{"compound": "Cd5O6Zn", "space_group": "P2/m", "method": "DFT (PBE)", "unit-cell volume (Z = 1) [Å³]": 157.2, "volume per atom [Å³]": 13.10}
{"compound": "AlInSe2", "space_group": "C2/c", "method": "r2SCAN meta-GGA", "unit-cell volume (16 atoms) [Å³]": 438.0}
{"compound": "Al4Ti", "space_group": "I4/m", "method": "DFT-LDA", "unit-cell volume [Å³]": 154.8, "number of atoms in the cell": 10}
{"compound": "GeLi2PbS4", "space_group": "I-42m", "method": "mBEEF", "remark": "doubtful: it relaxed to a cell whose proportions differ from the given one's by over 8%", "unit-cell volume [Å³]": 340.3, "number of atoms in the cell": 16}
{"compound": "As2MnTi", "space_group": "P-3m1", "method": "r2SCAN meta-GGA", "unit-cell volume [Å³]": 69.76, "number of atoms in the cell": 4, "volume per atom [Å³]": 17.44}
{"compound": "Sc2ZnGeO6", "space_group": "R3", "method": "r2SCAN meta-GGA", "unit-cell volume (hexagonal axes) [Å³]": 323.5, "number of formula units Z": 3, "volume per atom [Å³]": 10.78}
{"compound": "Pb2TiSnO6", "space_group": "P4mm", "method": "r2SCAN meta-GGA", "unit-cell volume [Å³]": 131.2, "number of atoms in the cell": 10, "volume per atom [Å³]": 13.12}
{"compound": "Al7IrPt4", "space_group": "P2/m", "method": "DFT (PBE)", "unit-cell volume (12 atoms) [Å³]": 208.8, "volume per atom [Å³]": 17.40}
{"compound": "PbGeO3", "space_group": "Pm-3m", "method": "vdW-DF2", "unit-cell volume [Å³]": 65.42, "number of formula units Z": 1, "volume per atom [Å³]": 13.08}
{"compound": "C16H18ClNO", "space_group": "P-1", "method": "r2SCAN+rVV10", "unit-cell volume (Z = 2) [Å³]": 661.6}
{"compound": "CuInNi2", "space_group": "P4/mmm", "method": "r2SCAN meta-GGA", "unit-cell volume (4 atoms) [Å³]": 51.62, "volume per atom [Å³]": 12.91}
{"compound": "Na2LiPSe4", "space_group": "I-4", "method": "DFT (PBEsol)", "unit-cell volume (16 atoms) [Å³]": 387.1}